Calculated properties

Formula	Space group	Theory	Result
Ni2PtIn	I4/mmm	r2SCAN	per-atom electron population of the occupied In(5p) states 2.4; E_F-referenced center of mass of the occupied In 5p partial DOS -4.07 eV
rhombohedral Ta-V-Fe compound Ta2V3Fe	R-3m	r2SCAN	per-atom electron population of the occupied Ta(5d) states 4.0; E_F-referenced center of mass of the occupied Ta 5d partial DOS -2.07 eV; per-atom electron population of the occupied V(3d) states 4.0; E_F-referenced center of mass of the occupied V 3d partial DOS -1.78 eV; per-atom electron population of the occupied Fe(3d) states 6.8; E_F-referenced center of mass of the occupied Fe 3d partial DOS -2.44 eV
monoclinic Rh2Pt8Sb (rhodium platinum antimonide)	C2/m	r2SCAN	per-atom electron population of the occupied Sb(5p) states 3.1; E_F-referenced center of mass of the occupied Sb 5p partial DOS -5.85 eV
rhombohedral Sr-Zn-Al compound Sr3Zn2Al7	R-3m	r2SCAN	per-atom electron population of the occupied Zn(3d) states 9.9; E_F-referenced center of mass of the occupied Zn 3d partial DOS -7.86 eV; per-atom electron population of the occupied Al(3p) states 2.6; E_F-referenced center of mass of the occupied Al 3p partial DOS -2.85 eV
monoclinic Ca5FeO6 (calcium iron oxide)	C2/m	r2SCAN+U	per-atom electron population of the occupied Fe(3d) states 6.2; iron 3d band centre (filled states only, valence band top at zero) -3.38 eV; per-atom electron population of the occupied O(2p) states 5.4; oxygen 2p band centre (filled states only, valence band top at zero) -2.42 eV
triclinic C12H20N4O12P4	P-1	r2SCAN+rVV10	per-atom electron population of the occupied O(2p) states 5.0; oxygen 2p band centre (filled states only, valence band top at zero) -2.42 eV; per-atom electron population of the occupied N(2p) states 3.7; nitrogen 2p band centre (filled states only, valence band top at zero) -5.89 eV
monoclinic Rb2Tl2PdO6 (rubidium thallium palladium oxide)	C2/m	r2SCAN	per-atom electron population of the occupied Rb(4p) states 5.9; rubidium 4p band centre (filled states only, valence band top at zero) -10.03 eV; per-atom electron population of the occupied Tl(6s) states 0.9; thallium 6s band centre (filled states only, valence band top at zero) -4.95 eV; per-atom electron population of the occupied Tl(6p) states 0.7; thallium 6p band centre (filled states only, valence band top at zero) -2.89 eV
tetragonal Yb-Au-Ga-Al compound YbAuGaAl2	I4mm	r2SCAN	per-atom electron population of the occupied Ga(4s) states 1.0; E_F-referenced center of mass of the occupied Ga 4s partial DOS -6.98 eV; per-atom electron population of the occupied Ga(4p) states 2.5; E_F-referenced center of mass of the occupied Ga 4p partial DOS -3.00 eV; per-atom electron population of the occupied Al(3p) states 2.1; E_F-referenced center of mass of the occupied Al 3p partial DOS -3.83 eV
orthorhombic TlAlSiO4	Pnma	r2SCAN	per-atom electron population of the occupied Si(3p) states 0.9; silicon 3p band centre (filled states only, valence band top at zero) -4.04 eV; per-atom electron population of the occupied O(2p) states 5.2; oxygen 2p band centre (filled states only, valence band top at zero) -2.34 eV
orthorhombic V2RuSi (vanadium ruthenium silicide)	Ama2	r2SCAN	per-atom electron population of the occupied V(3d) states 4.0; E_F-referenced center of mass of the occupied V 3d partial DOS -2.28 eV; per-atom electron population of the occupied Ru(4d) states 7.4; E_F-referenced center of mass of the occupied Ru 4d partial DOS -3.63 eV; per-atom electron population of the occupied Si(3p) states 3.0; E_F-referenced center of mass of the occupied Si 3p partial DOS -4.42 eV
antiperovskite tetramanganese nitride	Pm-3m	r2SCAN	per-atom electron population of the occupied Mn(3d) states 5.6; E_F-referenced center of mass of the occupied Mn 3d partial DOS -3.50 eV; per-atom electron population of the occupied N(2p) states 4.4; E_F-referenced center of mass of the occupied N 2p partial DOS -6.46 eV
triclinic C30H16Cl2CuN4O4	P-1	r2SCAN+rVV10	per-atom electron population of the occupied C(2p) states 2.6; carbon 2p band centre (filled states only, valence band top at zero) -5.19 eV; per-atom electron population of the occupied O(2p) states 4.6; oxygen 2p band centre (filled states only, valence band top at zero) -3.83 eV; per-atom electron population of the occupied Cl(3p) states 5.6; chlorine 3p band centre (filled states only, valence band top at zero) -1.42 eV
monoclinic Th2Te3O11	P2_1/c	r2SCAN	per-atom electron population of the occupied Th(6d) states 1.3; thorium 6d band centre (filled states only, valence band top at zero) -3.44 eV; per-atom electron population of the occupied Th(5f) states 0.6; thorium 5f band centre (filled states only, valence band top at zero) -2.26 eV; per-atom electron population of the occupied Te(5s) states 1.2; tellurium 5s band centre (filled states only, valence band top at zero) -8.50 eV
tetragonal Zr-Pd-Al-Bi compound Zr2Pd2AlBi	I-42d	r2SCAN	per-atom electron population of the occupied Zr(4d) states 2.9; zirconium 4d band centre (filled states only, valence band top at zero) -1.97 eV; per-atom electron population of the occupied Pd(4d) states 9.2; palladium 4d band centre (filled states only, valence band top at zero) -3.85 eV; per-atom electron population of the occupied Al(3p) states 2.5; aluminum 3p band centre (filled states only, valence band top at zero) -1.75 eV
uklonskovite (NaMg(SO4)F·2H2O)	-	r2SCAN	per-atom electron population of the occupied F(2p) states 5.9; fluorine 2p band centre (filled states only, valence band top at zero) -2.85 eV
rhombohedral La4BiTe3 (lanthanum bismuth telluride)	R-3m	r2SCAN+rVV10	per-atom electron population of the occupied La(5d) states 2.1; per-atom electron population of the occupied La(4f) states 0.2; E_F-referenced center of mass of the occupied La 4f partial DOS -1.90 eV; per-atom electron population of the occupied Bi(6s) states 1.6; E_F-referenced center of mass of the occupied Bi 6s partial DOS -10.89 eV; per-atom electron population of the occupied Bi(6p) states 3.7
monoclinic CH4NaO7P2Sm	P2_1/c	r2SCAN+rVV10	per-atom electron population of the occupied P(3p) states 1.2; phosphorus 3p band centre (filled states only, valence band top at zero) -4.72 eV; per-atom electron population of the occupied O(2p) states 5.0; oxygen 2p band centre (filled states only, valence band top at zero) -2.56 eV
CsGaSb2	C2/c	r2SCAN+rVV10	per-atom electron population of the occupied Cs(5p) states 5.9; cesium 5p band centre (filled states only, valence band top at zero) -9.53 eV; per-atom electron population of the occupied Ga(4s) states 1.2; gallium 4s band centre (filled states only, valence band top at zero) -6.69 eV; per-atom electron population of the occupied Ga(4p) states 2.1; per-atom electron population of the occupied Sb(5s) states 1.6
orthorhombic La-Y-Fe compound LaY2Fe	Pnma	r2SCAN	per-atom electron population of the occupied Fe(3d) states 6.8; E_F-referenced center of mass of the occupied Fe 3d partial DOS -1.91 eV
orthorhombic Ca-Pd-Sn compound Ca3Pd4Sn4	Immm	r2SCAN	per-atom electron population of the occupied Pd(4d) states 9.4; E_F-referenced center of mass of the occupied Pd 4d partial DOS -3.09 eV; per-atom electron population of the occupied Sn(5s) states 1.5; E_F-referenced center of mass of the occupied Sn 5s partial DOS -7.61 eV; per-atom electron population of the occupied Sn(5p) states 3.2; E_F-referenced center of mass of the occupied Sn 5p partial DOS -2.61 eV
monoclinic Rb-Au-Pb compound RbAu2Pb2	C2/m	r2SCAN	per-atom electron population of the occupied Rb(4p) states 6.0; E_F-referenced center of mass of the occupied Rb 4p partial DOS -12.29 eV; per-atom electron population of the occupied Au(5d) states 9.7; E_F-referenced center of mass of the occupied Au 5d partial DOS -4.51 eV; per-atom electron population of the occupied Pb(6s) states 1.8; E_F-referenced center of mass of the occupied Pb 6s partial DOS -8.47 eV
Ba3Au2Zn	Pnma	r2SCAN	per-atom electron population of the occupied Ba(5p) states 6.0; E_F-referenced center of mass of the occupied Ba 5p partial DOS -14.39 eV; per-atom electron population of the occupied Au(5d) states 9.8; E_F-referenced center of mass of the occupied Au 5d partial DOS -4.62 eV; per-atom electron population of the occupied Zn(3d) states 10; E_F-referenced center of mass of the occupied Zn 3d partial DOS -7.55 eV
K2NiBr6	Fm-3m	r2SCAN+U+rVV10	per-atom electron population of the occupied K(3p) states 6.0; E_F-referenced center of mass of the occupied K 3p partial DOS -12.29 eV; per-atom electron population of the occupied Ni(3d) states 8.4; E_F-referenced center of mass of the occupied Ni 3d partial DOS -3.50 eV; per-atom electron population of the occupied Br(4p) states 5.4; E_F-referenced center of mass of the occupied Br 4p partial DOS -1.75 eV
tetragonal Ag2MgSnTe4 (silver magnesium tin telluride)	I-42m	r2SCAN+rVV10	per-atom electron population of the occupied Ag(4d) states 9.9; silver 4d band centre (filled states only, valence band top at zero) -3.89 eV; per-atom electron population of the occupied Sn(5s) states 1.4; tin 5s band centre (filled states only, valence band top at zero) -8.23 eV; per-atom electron population of the occupied Sn(5p) states 2.2; per-atom electron population of the occupied Te(5s) states 1.8
Na4Sn4(C2O4)3F6	P-1	r2SCAN	per-atom electron population of the occupied Sn(5s) states 1.7; tin 5s band centre (filled states only, valence band top at zero) -3.75 eV; per-atom electron population of the occupied Sn(5p) states 1.1; tin 5p band centre (filled states only, valence band top at zero) -3.76 eV; per-atom electron population of the occupied C(2p) states 1.9; carbon 2p band centre (filled states only, valence band top at zero) -7.45 eV
monoclinic Sr6Ca2Co3Fe5O24	P2	r2SCAN+U	per-atom electron population of the occupied Co(3d) states 6.8; E_F-referenced center of mass of the occupied Co 3d partial DOS -5.11 eV; per-atom electron population of the occupied Fe(3d) states 5.6; E_F-referenced center of mass of the occupied Fe 3d partial DOS -5.97 eV; per-atom electron population of the occupied O(2p) states 5.1; E_F-referenced center of mass of the occupied O 2p partial DOS -2.68 eV
Sr2Rh5B2	R-3m	r2SCAN	per-atom electron population of the occupied Rh(4d) states 8.4; E_F-referenced center of mass of the occupied Rh 4d partial DOS -2.34 eV; per-atom electron population of the occupied B(2p) states 2.4; E_F-referenced center of mass of the occupied B 2p partial DOS -4.08 eV
tetragonal PtAlTeO6	P4_2nm	r2SCAN	per-atom electron population of the occupied Pt(5d) states 7.6; E_F-referenced center of mass of the occupied Pt 5d partial DOS -5.21 eV; per-atom electron population of the occupied Al(3p) states 0.6; E_F-referenced center of mass of the occupied Al 3p partial DOS -6.77 eV; per-atom electron population of the occupied Te(5s) states 1.2; E_F-referenced center of mass of the occupied Te 5s partial DOS -10.69 eV
rhombohedral La-Ni-Al compound La2Ni15Al2	R-3m	r2SCAN	per-atom electron population of the occupied Al(3p) states 2.4; E_F-referenced center of mass of the occupied Al 3p partial DOS -4.51 eV
cubic Sc-Au-Zn-In compound ScAuZnIn	F-43m	r2SCAN	per-atom electron population of the occupied In(5s) states 1.3; E_F-referenced center of mass of the occupied In 5s partial DOS -6.81 eV; per-atom electron population of the occupied In(5p) states 3.0; E_F-referenced center of mass of the occupied In 5p partial DOS -3.69 eV
triclinic CsTlI2Br6	P-1	r2SCAN+rVV10	per-atom electron population of the occupied Cs(5p) states 6.0; cesium 5p band centre (filled states only, valence band top at zero) -7.34 eV; per-atom electron population of the occupied Tl(6s) states 1.2; thallium 6s band centre (filled states only, valence band top at zero) -6.24 eV; per-atom electron population of the occupied Tl(6p) states 1.4; per-atom electron population of the occupied I(5p) states 4.9
cubic Sc-Co-Rh-Sn compound ScCoRhSn	F-43m	r2SCAN	per-atom electron population of the occupied Sc(3d) states 1.9; E_F-referenced center of mass of the occupied Sc 3d partial DOS -2.39 eV; per-atom electron population of the occupied Co(3d) states 7.9; E_F-referenced center of mass of the occupied Co 3d partial DOS -2.10 eV; per-atom electron population of the occupied Rh(4d) states 8.5; E_F-referenced center of mass of the occupied Rh 4d partial DOS -2.74 eV